DFT results

r²SCAN gives Ni3SnN (221) (space group #221) (no spin) a surface formation energy of 0.87 J/m^2.
r²SCAN gives Sc2Zr2Ag (110) (space group #139) (6.7 Å film) a surface formation energy of 1.31 J/m^2.
MS1 predicts that a (100) slab of thallium gallium diselenide (TlGaSe2) (space group #140) (11.9 Å film) (remark: doubtful: it includes the strain energy of another functional's geometry) has a surface formation energy of 0.14 J/m^2.
r2SCAN+rVV10 gives Li3SrTa4O12 (301) (space group #204) a surface formation energy of 1.39 J/m^2.
r²SCAN predicts that CoPd2Pt2 (100) (space group #10) has a surface formation energy of 1.76 J/m^2.
r²SCAN predicts that Rh3Bi4 (001) (space group #12) has a surface formation energy of 0.58 J/m^2.
r²SCAN predicts that the (0001) surface of Zr5C4O (space group R-3m) (ending in half a plane of O over Zr) has a surface formation energy of 1.27 J/m^2.
r²SCAN predicts that a (110) slab of neodymium phosphide (NdP) (space group #225) (half a plane of NdP termination above NdP) has a surface formation energy of 1.13 J/m^2.
r²SCAN predicts that the (001) surface of Mo4FeB3 (space group I4/mcm) has a surface formation energy of 3.20 J/m^2.
r²SCAN predicts that CsCl-type ScCu (110) (ScCu termination above ScCu) has a surface formation energy of 1.41 J/m^2.
r²SCAN predicts that the (001) surface of UCo2P2 (space group P4/nmm) (ending in half a plane of P over Co) has a surface formation energy of 2.08 J/m^2.
r²SCAN predicts that ScNiGa5 (112) (space group #123) (no spin) has a surface formation energy of 0.96 J/m^2.